Computed values

TiNb2Zn [P4mm]
functional: DFT (r2SCAN)
remark: metallic, and in good metals electrons carry most of the heat
Pugh ratio (K/G): 2.77
longitudinal acoustic velocity: 5.16 km s⁻¹
transverse acoustic velocity: 2.55 km s⁻¹
mean acoustic wave velocity: 2.86 km s⁻¹
Debye temperature: 333 K
amorphous limit of the lattice thermal conductivity: 0.87 W/(m K)

Ta2O5 [C2/m]
functional: DFT (r2SCAN)
Pugh ratio (K/G): 2.63
longitudinal acoustic velocity: 4.15 km s⁻¹
transverse acoustic velocity: 2.09 km s⁻¹
mean acoustic wave velocity: 2.34 km s⁻¹
Debye temperature: 268 K
amorphous limit of the lattice thermal conductivity: 0.69 W/(m K)
expt.: Ta2O5 (phase not stated): longitudinal speed of sound 4.8 km/s (textured polycrystalline sputtered film), transverse speed of sound 2.6 km/s (textured polycrystalline sputtered film)

1T-GeI2
functional: r2SCAN+rVV10
Pugh ratio (K/G): 1.72
longitudinal acoustic velocity: 2.52 km s⁻¹
transverse acoustic velocity: 1.44 km s⁻¹
mean acoustic wave velocity: 1.60 km s⁻¹
Debye temperature: 145 K
amorphous limit of the lattice thermal conductivity: 0.28 W/(m K)

telluronevskite (Bi3TeSe2)
functional: r2SCAN+rVV10
remark: metallic, and in good metals electrons carry most of the heat
Pugh ratio (K/G): 1.84
longitudinal acoustic velocity: 2.73 km s⁻¹
transverse acoustic velocity: 1.53 km s⁻¹
mean acoustic wave velocity: 1.70 km s⁻¹
Debye temperature: 160 K
amorphous limit of the lattice thermal conductivity: 0.32 W/(m K)

Hg3CdTe4 [Pmn21]
functional: r2SCAN+rVV10
Pugh ratio (K/G): 3.34
longitudinal acoustic velocity: 2.85 km s⁻¹
transverse acoustic velocity: 1.32 km s⁻¹
mean acoustic wave velocity: 1.48 km s⁻¹
Debye temperature: 135 K
amorphous limit of the lattice thermal conductivity: 0.29 W/(m K)

SnCaB2S6 [R-3]
functional: DFT (r2SCAN)
Pugh ratio (K/G): 2.10
longitudinal acoustic velocity: 5.58 km s⁻¹
transverse acoustic velocity: 3.01 km s⁻¹
mean acoustic wave velocity: 3.36 km s⁻¹
Debye temperature: 362 K
amorphous limit of the lattice thermal conductivity: 0.84 W/(m K)

Ca2Pd4InGe3 [P-4m2]
functional: DFT (r2SCAN)
remark: metallic, and in good metals electrons carry most of the heat
Pugh ratio (K/G): 3.71
longitudinal acoustic velocity: 4.26 km s⁻¹
transverse acoustic velocity: 1.90 km s⁻¹
mean acoustic wave velocity: 2.14 km s⁻¹
Debye temperature: 237 K
amorphous limit of the lattice thermal conductivity: 0.62 W/(m K)

Cs2Se3 [Cmc21]
functional: r2SCAN+rVV10
Pugh ratio (K/G): 1.92
longitudinal acoustic velocity: 2.34 km s⁻¹
transverse acoustic velocity: 1.30 km s⁻¹
mean acoustic wave velocity: 1.45 km s⁻¹
Debye temperature: 129 K
amorphous limit of the lattice thermal conductivity: 0.25 W/(m K)

Mg9GaSn2 [P4/mmm]
functional: DFT (r2SCAN)
remark: metallic, and in good metals electrons carry most of the heat
Pugh ratio (K/G): 1.71
longitudinal acoustic velocity: 4.98 km s⁻¹
transverse acoustic velocity: 2.85 km s⁻¹
mean acoustic wave velocity: 3.17 km s⁻¹
Debye temperature: 339 K
amorphous limit of the lattice thermal conductivity: 0.77 W/(m K)

C16H14FeN6S4 [P-1]
functional: r2SCAN+rVV10
Pugh ratio (K/G): 2.63
longitudinal acoustic velocity: 4.13 km s⁻¹
transverse acoustic velocity: 2.07 km s⁻¹
mean acoustic wave velocity: 2.33 km s⁻¹
Debye temperature: 304 K
amorphous limit of the lattice thermal conductivity: 0.89 W/(m K)

SrMg2Sn2O7 (strontium magnesium tin oxide) [I4/mmm]
functional: DFT (r2SCAN)
Pugh ratio (K/G): 1.71
longitudinal acoustic velocity: 7.07 km s⁻¹
transverse acoustic velocity: 4.06 km s⁻¹
mean acoustic wave velocity: 4.51 km s⁻¹
Debye temperature: 585 K
amorphous limit of the lattice thermal conductivity: 1.6 W/(m K)

intermetallic NiPtIn4 [P4/mmm]
functional: DFT (r2SCAN)
remark: metallic, and in good metals electrons carry most of the heat
Pugh ratio (K/G): 2.74
longitudinal acoustic velocity: 3.94 km s⁻¹
transverse acoustic velocity: 1.95 km s⁻¹
mean acoustic wave velocity: 2.19 km s⁻¹
Debye temperature: 237 K
amorphous limit of the lattice thermal conductivity: 0.58 W/(m K)

Ta4FeP [P4/mcc]
functional: DFT (r2SCAN)
remark: metallic, and in good metals electrons carry most of the heat
Pugh ratio (K/G): 1.94
longitudinal acoustic velocity: 5.19 km s⁻¹
transverse acoustic velocity: 2.87 km s⁻¹
mean acoustic wave velocity: 3.20 km s⁻¹
Debye temperature: 381 K
amorphous limit of the lattice thermal conductivity: 0.97 W/(m K)

Ca3Al2N4 (calcium aluminum nitride) [P2_12_12_1]
functional: DFT (r2SCAN)
Pugh ratio (K/G): 1.54
longitudinal acoustic velocity: 8.37 km s⁻¹
transverse acoustic velocity: 4.93 km s⁻¹
mean acoustic wave velocity: 5.47 km s⁻¹
Debye temperature: 682 K
amorphous limit of the lattice thermal conductivity: 1.8 W/(m K)

Hf2CTe [P6_3/mmc]
functional: DFT (r2SCAN)
remark: metallic, and in good metals electrons carry most of the heat
Pugh ratio (K/G): 1.44
longitudinal acoustic velocity: 4.96 km s⁻¹
transverse acoustic velocity: 2.98 km s⁻¹
mean acoustic wave velocity: 3.29 km s⁻¹
Debye temperature: 377 K
amorphous limit of the lattice thermal conductivity: 0.90 W/(m K)

PrScGe (praseodymium scandium germanide) [I4/mmm]
functional: DFT (r2SCAN)
remark: metallic, and in good metals electrons carry most of the heat
Pugh ratio (K/G): 1.47
longitudinal acoustic velocity: 4.83 km s⁻¹
transverse acoustic velocity: 2.88 km s⁻¹
mean acoustic wave velocity: 3.19 km s⁻¹
Debye temperature: 324 K
amorphous limit of the lattice thermal conductivity: 0.69 W/(m K)

Ba2AuSb (barium gold antimonide) [Fm-3m]
functional: r2SCAN+rVV10
Pugh ratio (K/G): 1.89
longitudinal acoustic velocity: 2.96 km s⁻¹
transverse acoustic velocity: 1.65 km s⁻¹
mean acoustic wave velocity: 1.84 km s⁻¹
Debye temperature: 168 K
amorphous limit of the lattice thermal conductivity: 0.33 W/(m K)

Mg2ScTaN4 (magnesium scandium tantalum nitride) [P2/m]
functional: DFT (r2SCAN)
Pugh ratio (K/G): 1.35
longitudinal acoustic velocity: 7.90 km s⁻¹
transverse acoustic velocity: 4.83 km s⁻¹
mean acoustic wave velocity: 5.33 km s⁻¹
Debye temperature: 721 K
amorphous limit of the lattice thermal conductivity: 2.0 W/(m K)

C12H8CuN2O4 [Cc]
functional: r2SCAN+rVV10
Pugh ratio (K/G): 2.37
longitudinal acoustic velocity: 4.63 km s⁻¹
transverse acoustic velocity: 2.40 km s⁻¹
mean acoustic wave velocity: 2.69 km s⁻¹
Debye temperature: 348 K
amorphous limit of the lattice thermal conductivity: 0.99 W/(m K)

AgZnRhF6 (silver zinc rhodium fluoride) [P-31c]
functional: DFT (r2SCAN)
Pugh ratio (K/G): 3.49
longitudinal acoustic velocity: 3.90 km s⁻¹
transverse acoustic velocity: 1.78 km s⁻¹
mean acoustic wave velocity: 2.00 km s⁻¹
Debye temperature: 247 K
amorphous limit of the lattice thermal conductivity: 0.71 W/(m K)

C9H12N2O3 [P-1]
functional: r2SCAN+rVV10
Pugh ratio (K/G): 2.32
longitudinal acoustic velocity: 3.98 km s⁻¹
transverse acoustic velocity: 2.08 km s⁻¹
mean acoustic wave velocity: 2.33 km s⁻¹
Debye temperature: 341 K
amorphous limit of the lattice thermal conductivity: 1.1 W/(m K)

intermetallic V3Pd7 [C2/m]
functional: DFT (r2SCAN)
remark: metallic, and in good metals electrons carry most of the heat
Pugh ratio (K/G): 2.25
longitudinal acoustic velocity: 5.23 km s⁻¹
transverse acoustic velocity: 2.76 km s⁻¹
mean acoustic wave velocity: 3.09 km s⁻¹
Debye temperature: 376 K
amorphous limit of the lattice thermal conductivity: 1.0 W/(m K)

BaPdPtZn [R3m]
functional: DFT (r2SCAN)
remark: metallic, and in good metals electrons carry most of the heat
Pugh ratio (K/G): 2.28
longitudinal acoustic velocity: 3.22 km s⁻¹
transverse acoustic velocity: 1.69 km s⁻¹
mean acoustic wave velocity: 1.89 km s⁻¹
Debye temperature: 197 K
amorphous limit of the lattice thermal conductivity: 0.45 W/(m K)

PrNi4B [P6/mmm]
functional: DFT (r2SCAN)
remark: metallic, and in good metals electrons carry most of the heat
Pugh ratio (K/G): 2.13
longitudinal acoustic velocity: 5.59 km s⁻¹
transverse acoustic velocity: 3.01 km s⁻¹
mean acoustic wave velocity: 3.36 km s⁻¹
Debye temperature: 428 K
amorphous limit of the lattice thermal conductivity: 1.2 W/(m K)